First-principles data

Nb<sub>2</sub>YbBa<sub>3</sub>O<sub>9</sub> (P-3m1)
functional: hybrid DFT (HSE06)
calculated VBM–CBM gap: 0.52 eV

PtSn<sub>2</sub>S<sub>3</sub>Se<sub>3</sub> (P3m1), +0.8% biaxial strain parallel to (0001)
functional: rev-vdW-DF2
cell volume per atom: 22.9 A^3/atom

La2PtZn3Ga4 (P-4m2)
functional: DFT (r2SCAN)
maximum ρλ over the transport axes: 18.6 ×10⁻¹⁶ Ω m²

Pb3Bi2O8 (C2/m)
functional: DFT (r2SCAN)
m<sub>h</sub>* along [10−1]: 1.7 m0
hole eff. mass (21° from ab-plane normal): 2.3 m0
effective mass of holes in the b direction: 5.1 m0

O3-NaScO2 (R-3m)
functional: G0W0 from r²SCAN
calculated smallest direct gap from G0W0 with spin-orbit coupling: 7.61 eV
lowest direct bandgap relative to the fundamental bandgap (one-shot GW with spin-orbit interaction): 0.70 eV

elpasolite InNaRb<sub>2</sub>F<sub>6</sub>
functional: DFT (r2SCAN)
cell volume per atom: 16.2 A^3/atom

2H-vanadium(IV) selenide
functional: r²SCAN+D4
energy barrier for interlayer sliding: 1.28 meV Å⁻²
sliding energy barrier (higher value if there are two interlayer gaps): 1.28 meV Å⁻²

Mn<sub>2</sub>AgCl<sub>6</sub> (P-31m)
functional: r²SCAN+U
principal component of the electric field gradient at the chlorine site: -12.2 ×10²¹ V/m²
Cl quadrupolar asymmetry parameter η<sub>Q</sub>: 0.73
absolute value of eQV_zz/h at the chlorine nucleus: 24.0 MHz
position of the highest-frequency peak in the chlorine NQR spectrum: 13.0 MHz

Y<sub>3</sub>C<sub>2</sub> (R-3c)
functional: DFT (r2SCAN)
absorption cross section per unit volume of a small sphere in water from 400 to 700 nm: 17 μm²/μm³
absorption cross section per unit volume of a small sphere in water from 700 to 1350 nm: 5.9 μm²/μm³

Ge5Si7As2 (P3m1)
functional: r²SCAN+D4
calculated difference between the minimum direct gap and the fundamental band gap of the freestanding monolayer: 0.16 eV
monolayer ionization potential: 5.20 eV
ΔE<sub>vac</sub> across an isolated layer: 0.03 eV
calculated bandgap difference ΔE<sub>g</sub> (isolated layer minus bulk crystal): 0.30 eV
total magnetic moment per area of an isolated single layer: 0 μB per nm²

Pd<sub>2</sub>Ca<sub>2</sub>Sr (P4/mbm)
functional: DFT (r2SCAN)
L* (CIELAB colour): 77
CIE a*: 1
CIELAB yellow-blue coordinate b*: 6
metric chroma C*<sub>ab</sub>: 6

Ruddlesden-Popper Fe<sub>2</sub>Sr<sub>3</sub>O<sub>7</sub>
functional: DFT (r2SCAN)
magnetization M: 0.00 μB/atom

MnBaCO<sub>3</sub>F<sub>2</sub> (P6<sub>3</sub>/m), magnetic ordering: ferromagnetic
functional: hybrid DFT (HSE06)
magnetization M: 0.62 μB/atom

C<sub>24</sub>H<sub>16</sub>N<sub>2</sub> (Cm)
functional: r²SCAN+SOC
hole-band spin splitting: 0.00 meV
spin-splitting energy ΔE (CB): 0.00 meV

cubic CdSe(110)/InGaSb<sub>2</sub>(112) [zincblende (110)], lattice match 2
functional: r²SCAN+rVV10 with HSE06 band edges
remark: not checked against measurements
VBO (CdSe relative to InGaSb<sub>2</sub>): -1.41 eV
CBO (CdSe relative to InGaSb<sub>2</sub>): -0.13 eV

SmHfZr<sub>4</sub>GeNbO<sub>16</sub> (P222<sub>1</sub>), temperature: 300
functional: Boltzmann equation in PBEsol
PBEsol-BTE ⟨κ<sub>lat</sub>⟩ at 300 K: 1.46 W m-1 K-1
phonon thermal conductivity κ<sub>ph</sub> in the direction where it is lowest, from the Boltzmann equation with the PBEsol functional at 300 K: 1.13 W m-1 K-1
PBEsol-BTE phonon thermal conductivity anisotropy factor (maximum/minimum) at T = 300 K: 1.70
average phonon linewidth-to-frequency ratio at 300 K from the Boltzmann transport equation with PBEsol: 4.09 %
κ<sub>C</sub>/(κ<sub>P</sub> + κ<sub>C</sub>) at T = 300 K (PBEsol phonon BTE): 54.76 %